Calculated properties

We ran r2SCAN on MgInF6 (#225) and found that its occupation n_5s per In atom is 0.4, its indium 5s band centre (filled states only, Fermi level at zero) is -4.12 eV, its occupation n_5p per In atom is 0.5, its indium 5p band centre (filled states only, Fermi level at zero) is -2.18 eV, its occupation n_2p per F atom is 5.6 and its fluorine 2p band centre (filled states only, Fermi level at zero) is -1.21 eV. When Sc5Rh6Sn (#65) is calculated with r2SCAN, the occupation n_5p per Sn atom is 2.9 and the tin 5p band centre (filled states only, Fermi level at zero) is -4.11 eV. When Mg2CuGa6 (#12) is calculated with r2SCAN, the occupation n_3d per Cu atom is 9.7, the copper 3d band centre (filled states only, Fermi level at zero) is -3.82 eV, the occupation n_4s per Ga atom is 1.2, the gallium 4s band centre (filled states only, Fermi level at zero) is -6.27 eV, the occupation n_4p per Ga atom is 2.4 and the gallium 4p band centre (filled states only, Fermi level at zero) is -3.99 eV. When CeEuP2 (R-3m) is calculated with r2SCAN+rVV10, the occupation n_5d per Ce atom is 2.2, the occupation n_4f per Ce atom is 0.9, the cerium 4f band centre (filled states only, Fermi level at zero) is -1.01 eV, the occupation n_5d per Eu atom is 1.6, the occupation n_4f per Eu atom is 6.8 and the europium 4f band centre (filled states only, Fermi level at zero) is -0.30 eV. When Na4AlSbO6 (#5) is calculated with r2SCAN, the occupation n_2p per O atom is 5.2 and the normalized first moment of the occupied O 2p projected density of states about the VBM is -1.46 eV. We ran r2SCAN+rVV10 on RbK5Bi2 (#156) and found that its occupation n_4p per Rb atom is 6.0, its normalized first moment of the occupied Rb 4p projected density of states about the VBM is -12.15 eV, its occupation n_3p per K atom is 6.0, its normalized first moment of the occupied K 3p projected density of states about the VBM is -14.87 eV, its occupation n_6s per Bi atom is 1.8 and its normalized first moment of the occupied Bi 6s projected density of states about the VBM is -8.97 eV. We ran r2SCAN+rVV10 on Rb2AcBiSe4 (#10) and found that its occupation n_4p per Rb atom is 6.0, its normalized first moment of the occupied Rb 4p projected density of states about the VBM is -10.23 eV, its occupation n_6s per Bi atom is 2.0, its normalized first moment of the occupied Bi 6s projected density of states about the VBM is -9.60 eV, its occupation n_6p per Bi atom is 2.2 and its occupation n_6d per Ac atom is 1.8. When CaLaRu2Si4 (#6) is calculated with r2SCAN, the occupation n_5d per La atom is 2.3, the lanthanum 5d band centre (filled states only, Fermi level at zero) is -2.62 eV, the occupation n_4f per La atom is 0.2, the lanthanum 4f band centre (filled states only, Fermi level at zero) is -1.89 eV, the occupation n_4d per Ru atom is 7.6 and the ruthenium 4d band centre (filled states only, Fermi level at zero) is -2.65 eV. When Sr2ZnO3 (#71) is calculated with r2SCAN, the occupation n_3d per Zn atom is 9.9, the normalized first moment of the occupied Zn 3d projected density of states about the VBM is -5.99 eV, the occupation n_2p per O atom is 5.4 and the normalized first moment of the occupied O 2p projected density of states about the VBM is -2.16 eV. We ran r2SCAN on La2Ni4Ga3Ge (#115) and found that its occupation n_5d per La atom is 2.2, its lanthanum 5d band centre (filled states only, Fermi level at zero) is -2.72 eV, its occupation n_4f per La atom is 0.2, its lanthanum 4f band centre (filled states only, Fermi level at zero) is -1.71 eV, its occupation n_3d per Ni atom is 8.9 and its nickel 3d band centre (filled states only, Fermi level at zero) is -1.87 eV. When Hf2Al6Si (#12) is calculated with r2SCAN, the occupation n_5d per Hf atom is 3.5, the hafnium 5d band centre (filled states only, Fermi level at zero) is -2.52 eV, the occupation n_3p per Al atom is 2.1, the aluminum 3p band centre (filled states only, Fermi level at zero) is -3.92 eV, the occupation n_3p per Si atom is 2.6 and the silicon 3p band centre (filled states only, Fermi level at zero) is -3.87 eV. We ran r2SCAN+U+rVV10 on (NH4)2Fe3(P2O7)2·2H2O (#14) and found that its occupation n_3p per P atom is 1.1, its normalized first moment of the occupied P 3p projected density of states about the VBM is -7.27 eV, its occupation n_2p per O atom is 5.1 and its normalized first moment of the occupied O 2p projected density of states about the VBM is -5.11 eV.